Computed values

AgIn [P-6m2]; PBEsol; unit cell volume: 39.85 Å³; number of atoms in the cell: 2
GeSiO$_{4}$ [Cmmm, no. 65]; r²SCAN+rVV10; unit cell volume: 101.8 Å³; number of atoms in the cell: 12
Li$_{3}$Hg [Pm$\bar{3}$m, no. 221]; r2SCAN; unit cell volume (4 atoms): 70.20 Å³; volume per atom: 17.55 Å³
Ir$_{3}$SbO$_{8}$ [Immm, no. 71]; r2SCAN; unit cell volume: 263.0 Å³; number of formula units Z: 2
AlCu [P4/mmm, no. 123]; PBE; unit cell volume: 27.03 Å³; number of formula units Z: 1
Co$_{6}$ZrNiGe$_{5}$ [P$\bar{6}$m2, no. 187]; PET-OMat-S (machine-learned potential); unit cell volume: 169.6 Å³; number of atoms in the cell: 13
InScO$_{2}$ [C2/m, no. 12]; HISS; unit cell volume (Z = 2): 119.9 Å³; volume per atom: 14.99 Å³
NbSi$_{7}$C$_{8}$ [P3m1, no. 156]; PBEsol; unit cell volume (16 atoms): 173.0 Å³; volume per atom: 10.81 Å³
CaCu$_{2}$Sn$_{2}$ [P4/nmm, no. 129]; PBEsol; unit cell volume: 205.3 Å³; number of formula units Z: 2; volume per atom: 20.53 Å³
Mg$_{2}$CdO$_{3}$ [P$\bar{6}$m2, no. 187]; MACE-MPA-0 (machine-learned potential); unit cell volume (Z = 2): 158.9 Å³; volume per atom: 13.24 Å³
RbBaBi [P6$_{3}$/mmc, no. 194]; r2SCAN; unit cell volume (Z = 2): 254.9 Å³; volume per atom: 42.48 Å³
In$_{2}$TeS [P4/mmm, no. 123]; PBEsol; unit cell volume: 103.2 Å³; number of atoms in the cell: 4
Ni$_{2}$GeSi [P2$_{1}$/m, no. 11]; PBE; unit cell volume: 103.8 Å³; number of formula units Z: 2
Sn$_{2}$FeNbO$_{6}$ [P4/mmm, no. 123]; MACE-MPA-0 (machine-learned potential); unit cell volume: 132.0 Å³; number of formula units Z: 1
ditungsten nitride (W$_{2}$N) [P6$_{3}$/mmc, no. 194]; r2SCAN; unit cell volume: 72.68 Å³; number of atoms in the cell: 6
Be(OH)F [Pmn2$_{1}$, no. 31]; HSE06; unit cell volume: 67.76 Å³; number of formula units Z: 2
ZrCuSi [Pnma, no. 62]; r2SCAN; unit cell volume (Z = 4): 185.2 Å³
rock-salt vanadium monoxide; LDA; unit cell volume: 69.92 Å³; number of formula units Z: 4
half-Heusler ZrIrSb; PET-OMat-S+D3(BJ) (machine-learned potential); unit cell volume (Z = 4): 249.0 Å³
ZrFe$_{2}$Zn$_{20}$ [Fd$\bar{3}$m, no. 227]; WC; unit cell volume (184 atoms): 2544 Å³
ScPtNiGa [P$\bar{6}$m2, no. 187]; MACE-MPA-0 (machine-learned potential); unit cell volume: 129.2 Å³; number of atoms in the cell: 8; volume per atom: 16.15 Å³
Sr$_{2}$MgH$_{6}$ [P$\bar{3}$m1, no. 164]; r2SCAN; unit cell volume: 108.5 Å³; number of formula units Z: 1
Nb$_{6}$Ga$_{2}$C [I4/mmm, no. 139]; PBEsol; unit cell volume: 286.2 Å³; number of atoms in the cell: 18
MgZn$_{3}$O$_{4}$ [Pmn2$_{1}$, no. 31]; r²SCAN+rVV10; unit cell volume (16 atoms): 187.4 Å³
PdNiSi [P4/nmm]; HSE06; unit cell volume: 74.74 Å³; number of formula units Z: 2
GaAlPSb [Pmm2, no. 25]; PBEsol; unit cell volume: 97.29 Å³; number of formula units Z: 1
Ni$_{4}$CoAl$_{5}$ [P4/mmm, no. 123]; SevenNet-0 (machine-learned potential); unit cell volume: 119.4 Å³; number of atoms in the cell: 10
In$_{2}$Al$_{4}$As$_{5}$Sb [P3m1, no. 156]; r2SCAN; unit cell volume: 308.8 Å³; number of atoms in the cell: 12
RhGa [P2$_{1}$3, no. 198]; PET-OMAD-S+D3(BJ) (machine-learned potential); unit cell volume (Z = 4): 106.9 Å³
RhAl3 [Pm-3m]; PBEsol; unit cell volume (Z = 1): 57.16 Å³
PdPtSi$_{2}$ [Pmc2$_{1}$, no. 26]; vdW-DF-C09; unit cell volume (Z = 2): 119.9 Å³
ilmenite-type calcium stannate; r²SCAN+rVV10; unit cell volume (hexagonal axes, Z = 6): 397.5 Å³